| Compound | Space group | Method | Principal component of the electric field gradient at the lanthanum site [×10²¹ V/m²] | Electric field gradient asymmetry η at the lanthanum nucleus | Magnitude of e²qQ/h at the La site [MHz] | Highest NQR transition frequency for La [MHz] |
|---|---|---|---|---|---|---|
| La2Ni3IrAs4 | P-4m2 | r2SCAN | 2.16 | 0.69 | 10.8 | 2.19 |